First-principles data

With r2SCAN, we obtain for Hf8C5 (R-3m) a hyperbolic window width ΔE of 0.00 eV, a chroma C* of 7, a CIE 1976 lightness (L*) of 72, a red–green coordinate a* of -3, a colour coordinate b* of 6 and a minimum principal-axis plasma energy ħω_p,min of 2.36 eV. With r2SCAN, we obtain for HgBiAs (mercury bismuth arsenide) (#160) a hyperbolic window width ΔE of 0.00 eV, a chroma C* of 6, a CIE 1976 lightness (L*) of 78, a red–green coordinate a* of -3, a colour coordinate b* of -5 and a minimum principal-axis plasma energy ħω_p,min of 2.25 eV.